crystal	space group	method	elastic constant C11 [GPa]	elastic constant C12 [GPa]	elastic constant C13 [GPa]	elastic constant C22 [GPa]	elastic constant C23 [GPa]	elastic constant C33 [GPa]
BaGe3Se4	Pm	r2SCAN+rVV10	44.6	26.9	20.9	68.1	17.6	60.2